{"compound": "Cs6PoO6", "space_group": "R-3", "method": "r2SCAN shifted to the HSE06 gap", "calculated absorption threshold measured from the band-gap energy [eV]": 0.45, "direct absorption onset at α = 10 μm⁻¹ [eV]": 3.32, "α_direct at λ = 589 nm [per μm]": 0.00, "η_max of an ideal 0.5 μm thick solar cell (direct transitions only) [%]": 3.4}
{"compound": "SrMo2O2(P2O7)2", "space_group": "P21/c", "system": "at 600 K", "method": "r2SCAN+U", "frequency at 50% cumulative lattice thermal conductivity for 100 nm grains [1/cm]": 59, "frequency at 90% cumulative lattice thermal conductivity for 100 nm grains [1/cm]": 331}
{"compound": "NiCr2TiO6", "space_group": "R3", "method": "r2SCAN+U", "modulus of elasticity in shear [GPa]": 106, "Young's modulus (Y) [GPa]": 275, "Poisson ratio": 0.29, "crystal density [g/cc]": 5.14, "bulk modulus −V(∂P/∂V) [GPa]": 220, "universal elastic anisotropy index": 0.05}
{"compound": "CaAg4Al", "space_group": "Cmmm", "method": "r2SCAN", "V/N [Å³/atom]": 20}